Simulation summary

ScRb2CsF6 in Fm-3m; DFT-r2SCAN; cell volume V: 869.9 Å³; number of formula units Z: 4
Ni3Si in Pm-3m; BEEF-vdW; cell volume V (Z = 1): 43.72 Å³
Ba3Al2O6 in I4/mmm; DFT-r2SCAN; cell volume V: 325.4 Å³; number of formula units Z: 2; volume per atom: 14.79 Å³
TcAgO3 in Pm-3m; DFT-r2SCAN; cell volume V (5 atoms): 57.35 Å³
scheelite-type VYO4 in I4_1/a; PET-MAD-S 1.6 (machine-learned potential); cell volume V: 284.3 Å³; number of formula units Z: 4
TbAsS in Pnma; DFT-r2SCAN; cell volume V: 251.4 Å³; number of formula units Z: 4
InNi2PdSb in P3m1; DFT-HSE06; cell volume V (5 atoms): 81.41 Å³; volume per atom: 16.28 Å³
AuCs3F6 in C2/m; DFT-r2SCAN; cell volume V (Z = 4): 927.6 Å³; volume per atom: 23.19 Å³
ZnLiNaSe2 in C2/m; DFT-PBEsol; cell volume V: 434.9 Å³; number of formula units Z: 4
ZnPtSr2 in R3m; DFT-PBEsol; cell volume V (hexagonal axes): 382.9 Å³; number of formula units Z: 3; volume per atom: 31.91 Å³
Ir4Rh3Fe2 in C2/m; DFT-r2SCAN; cell volume V: 247.7 Å³; number of formula units Z: 2
Ga2V5C3 in R-3m; DFT-r2SCAN; cell volume V (hexagonal axes, 30 atoms): 336.0 Å³